Pb6SSe5 in No. 12 by HSE -> formation energy from the elements -0.60 eV/atom
PtVTi2 in No. 40 by r²SCAN -> formation energy from the elements -0.64 eV/atom
ZnPt6Co4Fe in No. 25 by HSE (remark: doubtful: the cell isn't fully relaxed) -> formation energy from the elements -0.56 eV/atom
Cs2Sc7CCl18 in R-3 by r2SCAN+rVV10 -> formation energy from the elements -2.41 eV/atom
Sn2GaTi5 in No. 140 by r²SCAN -> formation energy from the elements -0.46 eV/atom
SnZrHfTe6 in No. 156 by HSE (remark: doubtful: it includes the strain energy of another functional's geometry) -> formation energy from the elements -0.72 eV/atom
WTaAs2 in No. 38 by PET-OMAD-S (machine-learned potential) -> formation energy from the elements -0.20 eV/atom
SnRbBr2Cl in No. 140 by r2SCAN+rVV10 -> formation energy from the elements -1.40 eV/atom